Calculated properties

RbRhO$_{2}$ (R-3m)
functional: PBEsol+DMFT
maximum long-time d-shell magnetic moment in the paramagnetic phase: 0.006 μB
largest instantaneous d-shell magnetic moment: 1.024 μB

Ag$_{2}$Cu$_{2}$O$_{3}$ (Fddd)
functional: PBEsol+DMFT
maximum long-time d-shell magnetic moment in the paramagnetic phase: 0.819 μB
largest instantaneous d-shell magnetic moment: 0.935 μB

FeNi$_{6}$ (R-3), (10-11) slab, 8.2 Å thick film
functional: PBEsol+DMFT
maximum long-time d-shell magnetic moment in the paramagnetic phase: 2.594 μB
largest instantaneous d-shell magnetic moment: 2.788 μB

Co$_{6}$Fe$_{3}$Al$_{2}$In (Immm), -0.75% [100] uniaxial strain
functional: PBEsol+DMFT
maximum long-time d-shell magnetic moment in the paramagnetic phase: 2.558 μB
largest instantaneous d-shell magnetic moment: 2.767 μB

ordered CoAl$_{0.5}$In$_{0.5}$ (P-3m1), with the lattice vectors of Rh$_{2}$AlIn
functional: PBEsol+DMFT
maximum long-time d-shell magnetic moment in the paramagnetic phase: 0.528 μB
largest instantaneous d-shell magnetic moment: 1.464 μB
quasiparticle mass enhancement factor m*/m$_{b}$: 1.954

Sr$_{2}$FeIr$_{4}$Ge$_{3}$ (P-4m2)
functional: PBEsol+DMFT
maximum long-time d-shell magnetic moment in the paramagnetic phase: 2.579 μB
largest instantaneous d-shell magnetic moment: 2.790 μB

RhCo$_{3}$Ag$_{3}$Cu (P-4m2), -2.25% (110) biaxial strain
functional: PBEsol+DMFT
maximum long-time d-shell magnetic moment in the paramagnetic phase: 1.663 μB
largest instantaneous d-shell magnetic moment: 1.874 μB

MnPdNiGa (I-4m2), Si substituting for Ga, 20% Si
functional: PBEsol+DMFT
maximum long-time d-shell magnetic moment in the paramagnetic phase: 3.659 μB
largest instantaneous d-shell magnetic moment: 3.789 μB

gamma′-trinickel aluminide (Pm-3m), Pb substituting for Ni, doped with 8.33% lead
functional: PBEsol+DMFT
maximum long-time d-shell magnetic moment in the paramagnetic phase: 0.092 μB
largest instantaneous d-shell magnetic moment: 1.004 μB

ZrTaTi$_{2}$V$_{2}$Ru$_{2}$ (P-4m2)
functional: PBEsol+DMFT
maximum long-time d-shell magnetic moment in the paramagnetic phase: 1.573 μB
largest instantaneous d-shell magnetic moment: 2.358 μB
quasiparticle mass enhancement factor m*/m$_{b}$: 2.406

BaIrRhP$_{2}$ (I-4m2), (1 0 0) slab, 3.9 Å thick film
functional: PBEsol+DMFT
maximum long-time d-shell magnetic moment in the paramagnetic phase: 0.123 μB
largest instantaneous d-shell magnetic moment: 1.162 μB
quasiparticle mass enhancement factor m*/m$_{b}$: 1.054

Heusler TiCo$_{2}$Al, vanadium substituting for Ti, substituted fraction x = 1/8
functional: PBEsol+DMFT
maximum long-time d-shell magnetic moment in the paramagnetic phase: 0.413 μB
largest instantaneous d-shell magnetic moment: 1.802 μB

MoSi (Cmcm)
functional: PBEsol+DMFT
maximum long-time d-shell magnetic moment in the paramagnetic phase: 0.104 μB
largest instantaneous d-shell magnetic moment: 1.712 μB
quasiparticle mass enhancement factor m*/m$_{b}$: 1.117

Sc$_{3}$NiGa$_{2}$Al$_{3}$ (P-62m)
functional: PBEsol+DMFT
maximum long-time d-shell magnetic moment in the paramagnetic phase: 0.033 μB
largest instantaneous d-shell magnetic moment: 0.990 μB
quasiparticle mass enhancement factor m*/m$_{b}$: 1.023

Sc4MoAl3 (Fmmm)
functional: PBEsol+DMFT
maximum long-time d-shell magnetic moment in the paramagnetic phase: 0.094 μB
largest instantaneous d-shell magnetic moment: 1.667 μB
quasiparticle mass enhancement factor m*/m$_{b}$: 1.029

Ru2Te3 (R-3)
functional: PBEsol+DMFT
maximum long-time d-shell magnetic moment in the paramagnetic phase: 0.113 μB
largest instantaneous d-shell magnetic moment: 1.422 μB
quasiparticle mass enhancement factor m*/m$_{b}$: 1.122